## VWSb in I4/mmm
r²SCAN+rVV10 results
cell volume per atom: 19.1 Å³/atom

## Rb3La2AcSe6 in C2/m
r²SCAN+rVV10 shifted to the HSE06 gap results
n∞: 2.20
ε∞: 4.84
refractive index at a wavelength of 589 nm: 2.33
birefringence Δn at long wavelengths: 0.110
optical anisotropy Δn (589 nm): 0.144
Abbe number (νd): 12

## C28H32O4S2 in P-1, No. 2
hybrid DFT (HSE06) results
calculated E_gap: 1.83 eV

## ZnC6H2O4N2·2H2O in P-1, No. 2, Zn monovacancy (VZn), equilibrated with the crystal's decomposition phases
r²SCAN+rVV10 with HSE06 band edges results
remark: further charges may be stable
E_form (EF at midgap): 4.89 eV

## CaUNbO6 in P-31c
r²SCAN+U results
magnitude of the U spin magnetic moment with spin-orbit coupling: 0.83 μ_B
total spin moment M_spin with spin–orbit coupling (SOC): 0.93 μB per formula unit

## Al2Co3Ga2Mn in P4mm, No. 99
MACE-MPA-0 (machine-learned potential) results
E_form: -0.40 eV atom⁻¹

## CsSe3YZn in Cmcm, No. 63, 600 K
r²SCAN+rVV10 results
κL along a: 1.3 W/mK
lattice thermal conductivity along [010]: 0.42 W/mK
c-axis phonon thermal conductivity kph: 0.81 W/mK

## PbSnTe2 in P-1, No. 2
r²SCAN+rVV10 results
cell volume per atom: 32.9 Å³/atom

## B2GeLa2O8 in Pbcn, No. 60
DFT (r2SCAN) results
shortest B–O distance: 1.43 Å
shortest Ge–O distance: 1.73 Å
shortest La–O distance: 2.38 Å

## CdCu2S2SnTe2 in Fmm2, No. 42, Cu monovacancy (VCu), under the most favorable growth conditions for the defect
r²SCAN+rVV10 with HSE06 band edges results
E_form (EF at midgap): 0.20 eV

## silver hexafluorophosphate (AgPF6) in Fm-3m, No. 225, conduction-band electrons
HSE06 + spin-orbit coupling results
Seebeck coefficient at 600 K and a carrier concentration of 1e+18 cm⁻³: -525 μV K⁻¹
Seebeck coefficient at 600 K and a carrier concentration of 1e+19 cm⁻³: -328 μV K⁻¹
Seebeck coefficient at 600 K and a carrier concentration of 1e+20 cm⁻³: -147 μV K⁻¹

## GaSe2 in P-1, No. 2
r²SCAN+rVV10 results
K0: 24 GPa

## ordered In0.125Al0.875N in Cm, No. 8, C substitutional on N (CN), 2a site (0.28, 0, 0.67), in equilibrium with the host's decomposition products
r²SCAN with HSE06 band edges results
E_form (EF at midgap): 3.95 eV

## pyrochlore gadolinium hafnate
DFT (r2SCAN) results
electron effective mass: 0.75 m₀

## NiNpSn2O8 in Cmmm
hybrid DFT (HSE06) results
calculated E_gap: 3.15 eV

## InO6SbSr2 in C2/m, No. 12
DFT (r2SCAN) results
average Sr Bader charge: 1.63 e
average In Bader charge: 2.01 e
average Sb Bader charge: 3.07 e
average O Bader charge: -1.39 e

## B2Co5SiZn2 in P4/mbm, No. 127
DFT (r2SCAN) results
n(Co 3d) per atom summed over filled states: 8.0
centroid of the occupied Co 3d PDOS (EF = 0): -2.11 eV
n(Zn 3d) per atom summed over filled states: 10
centroid of the occupied Zn 3d PDOS (EF = 0): -7.48 eV
n(Si 3p) per atom summed over filled states: 3.1
centroid of the occupied Si 3p PDOS (EF = 0): -4.98 eV

## Mg2CdZnO4 in I-42m, N on O's site
r²SCAN with HSE06 band edges results
charge-state transition level (+/0) referenced to the VBM: 0.91 eV
charge-state transition level (+/0) under the CBM: 2.08 eV
charge-state transition level (0/-) referenced to the VBM: 2.20 eV
charge-state transition level (0/-) under the CBM: 0.79 eV

## Cl6InNaPb in P-31c, No. 163
r²SCAN+rVV10 results
cell volume per atom: 27.0 Å³/atom

## Cu5Zn in C2/m, No. 12
DFT (r2SCAN) results
imaginary part of the dielectric constant due to interband transitions at 3 eV: 6.0
imaginary part of the dielectric constant due to interband transitions at 5 eV: 6.7

## BaHfS2Se in P4/mmm, No. 123
r²SCAN+rVV10 results
n(Ba 5p) per atom summed over filled states: 6.0
occupied Ba 5p band centre relative to the VBM: -13.06 eV
n(Hf 5d) per atom summed over filled states: 2.8
n(Se 4p) per atom summed over filled states: 4.9
occupied Se 4p band centre relative to the VBM: -2.38 eV
n(S 3p) per atom summed over filled states: 4.9

## Mo4TaTi3 in Pmmm, No. 47
DFT (PBEsol) results
K0: 198 GPa

## BSc9 in R-3m, No. 166
DFT (r2SCAN) results
cell volume per atom: 22.6 Å³/atom

## In2SSe2 in C2/m, No. 12
r²SCAN + spin-orbit coupling results
intrinsic thermopower along the most conductive direction at 900 K: -720 μV K⁻¹
900 K undoped thermopower along the axis of second-highest σ: -198 μV K⁻¹
zero-doping Seebeck coefficient at 900 K in the third most conductive principal direction: -548 μV K⁻¹